Simulation summary

Crystal & Space group & System & Theory & Result & measured \\
\hline
SrPuN2 & P63/mmc & - & r2SCAN shifted to the HSE06 gap & n(0) 3.05; clamped-ion dielectric permittivity ε(∞) 9.31; real part of the complex refractive index at 589 nm 3.63; birefringence Δn at long wavelengths 0.047; Δn(589 nm) 1.567; energy at which direct absorption first reaches 1 per micrometre 1.19 eV & - \\
Y2Zn3Sn & Pmm2 & 119Sn Mössbauer spectroscopy & DFT (r2SCAN) & Sn isomer shift relative to CaSnO3 or SnO2 1.76 mm/s; Sn Mössbauer ΔEQ -0.82 mm/s; EFG Vzz (Sn) 9.84 ×10²¹ V/m²; EFG asymmetry (Sn) 0.04 & - \\
C12H8F6O3 & P-1 & - & r2SCAN+rVV10 shifted to the HSE06 gap & energy at which direct absorption first reaches 1 per micrometre 4.20 eV; calculated absorption onset relative to the band gap 0.00 eV; energy at which direct absorption first reaches 10 per micrometre 4.21 eV; optical absorption coefficient for vertical transitions at a wavelength of 589 nm 0.00 per μm; ideal PCE at 0.5 μm absorber thickness (direct transitions only) 0.0 % & - \\
C31H19N3 & Cc & at 4.5 GPa & RS-DDH & calculated band gap 3.56 eV & - \\
Rb2AgBr3Cl & Amm2 & - & r2SCAN+rVV10 & electron effective mass m* 2.90 m_0 & - \\
Cu2Ga3 & C2/c & - & DFT (r2SCAN) & spectral extent of optical hyperbolicity 0.00 eV; average interband ε₂ between 800 and 2500 nm 60 & - \\
SbS & P-3m1 & - & rVV10 & minimum optical phonon frequency ω_min at the Γ point (imaginary modes negative) 17.24 1/cm & - \\
Li2Be2SiS5 & P1 & - & hybrid DFT (HSE06) & calculated Eg^dir 4.30 eV; ρ 2.16 g/cc; formation energy with respect to competing phases 58 meV atom⁻¹ & - \\
Y2Ni3PtGa4 & P-4m2 & - & DFT (r2SCAN) & Im ε_inter at ħω = 3 eV 9.2; Im ε_inter at ħω = 5 eV 7.4 & - \\
CsRb3Pb4I12 & Pm & - & DFT (PBEsol) & electron effective mass m* 0.47 m_0 & - \\
Rb8I4Br3Cl & R-3m & - & r2SCAN+rVV10 & electron DOS mass mde 0.37 m_0; conduction-band effective DOS at 300 K 5.6e+18 cm^-3; energy separation between the two lowest conduction bands 0.83 eV; mh 4.2 m_0; DOS effective mass m*_DOS (holes) 6.4 m_0; effective DOS Nv (T = 300 K) 4e+20 cm^-3 & - \\
hcp Ru & P63/mmc & - & vdW-DF2 & bulk elastic modulus 248 GPa & bulk modulus = 320.8 GPa (298 K, isothermal) \\
Cu7P12S9Cl7 & P63mc & - & DFT (r2SCAN) & average QTAIM charge of Cu 0.57 e; average QTAIM charge of P 0.50 e; average QTAIM charge of S -0.61 e; average QTAIM charge of Cl -0.64 e & - \\
CsF4 & P21/c & - & DFT (r2SCAN) & V/N 20.4 Å^3/atom & - \\
orthorhombic arsenic pentoxide & - & hole trapped by its own lattice distortion & DFT (r2SCAN) & trapping energy E_trap 0.84 eV; height of the level above the top of the valence band 2.07 eV; lattice distortion energy 1.23 eV; migration barrier 0.06 eV & - \\
YSc5Au6 & Immm & - & DFT (r2SCAN) & EFG Vzz (Y) -1.38 ×10²¹ V/m²; EFG asymmetry (Y) 0.03 & - \\